CsTaAs2O8 (C2/m), -0.5% biaxial strain in the (010) plane
functional: GGA-PBEsol
remark: doubtful
direction-averaged hole mass m$_h$ (harmonic mean): 4.469 m_e

KO$_6$UV (P2$_1$/c, #14)
functional: r2SCAN meta-GGA
m$_e$*[010]: 2.9 m_e
m$_e$* along c: 5.0 m_e

LaSeF (P-6m2)
functional: r2SCAN with spin–orbit coupling
thermopower S (undoped, a direction, 900 K): -382 uV/K
c-axis Seebeck coefficient α$_c$ (undoped, T = 900 K): -462 uV/K

AgRbTe (P6$_3$/mmc, #194)
functional: r2SCAN+rVV10 shifted to the HSE06 gap
refractive index perpendicular to the c axis at 589 nm: 3.09
n$_c$(589 nm): 2.20